DFT-r2SCAN predicts that CeMn2B6 (Immm, no. 71) has a DOS(EF) of 0.35 per eV per atom.
DFT-r2SCAN gives a neutral Ga vacancy (site 3 of 4) in Ga2PSb (P1) (32-atom cell) a mean outward NN displacement Δr around the defect of -0.294 Å and a maximum change in position of a host atom of 0.435 Å.
PET-MAD-S 1.6 (machine-learned potential) predicts that Pb2Ag2SeTeF2 (P4mm, no. 99) has a c44 of 10.09 GPa, a Poisson's ratio from the Hill-averaged bulk and shear moduli of 0.379, a longitudinal sound speed in the polycrystalline material of 2.972 km s⁻¹, a polycrystalline transverse sound velocity of 1.312 km s⁻¹ and an elastic Debye temperature θD of 158.4 K.
DFT-HSE06 predicts that Ca2MoO4 (Pbca) has a calculated smallest direct band-gap energy Eg,dir of 1.79 eV, a mass per unit volume of 4.36 g cm⁻³ and an E_hull (compound itself excluded from the hull) of 40 meV/atom.